DFT results

ZnLa5 (P4/mmm); r2SCAN; absorption of a small sphere in water (400 to 700 nm): 15 μm²/μm³; absorption of a small sphere in water (700 to 1350 nm): 3.9 μm²/μm³
Al2Cu2Te3Se (C2), hole carriers; r2SCAN + SOC; highest power factor over relaxation time (300 K): 7.2 ×10¹⁰ W/(m K² s); highest power factor over relaxation time (600 K): 27 ×10¹⁰ W/(m K² s); highest power factor over relaxation time (900 K): 47 ×10¹⁰ W/(m K² s)
BaNO3Cl (Pnma), fluorine at the oxygen position (FO), crystallographic site 8d, x/a = 0.07, y/b = 0.55, z/c = 0.35; HSE06 (remark: further charges may be stable); transition level above valence band (+1/0): 1.42 eV; transition level below conduction band (+1/0): 3.47 eV; transition level above valence band (0/-1): 1.96 eV; transition level below conduction band (0/-1): 2.93 eV
Nb2TiBi2Ba2O12 (Fmm2); r2SCAN with the gap of HSE06, with independent particles; highest principal refractive index at 450 nm: 2.39
InY3Se6 (Cmc2_1); r2SCAN+rVV10; energy above hull: 16 meV/atom; cohesive energy: 4.99 eV/atom; density: 5.35 g/cm³
Ca5P8 (C2/m); HSE06 + SOC; undoped conductivity over relaxation time (best conducting, 900 K): 0.00015 ×10¹⁸ per Ω m s; undoped conductivity over relaxation time (second, 900 K): 0.00014 ×10¹⁸ per Ω m s; undoped conductivity over relaxation time (third, 900 K): 2.9e-05 ×10¹⁸ per Ω m s
Sr2VB2O6 (R-3m); r2SCAN + SOC; orbital moments (spins along a, V): -0.026 μB
Zn6La5Ba (Cmmm); r2SCAN; states at the Fermi level: 0.88 per eV per atom